Compound  Symmetry  Functional  Remark  K/μ  Speed of sound (longitudinal) [km/s]  Transverse sound velocity [km/s]  Mean sound speed [km/s]  ΘD [K]  Glass limit of κ_lat [W/mK]
Cu₂ZrSc₃  P4/mmm  DFT (r2SCAN)  metallic, and in good metals electrons carry most of the heat  1.97  5.24  2.88  3.21  357  0.85